Within r2SCAN+U, LiAc4Ti3O12 [P-1] is found to have a mean electron effective mass of 2.60 m_e.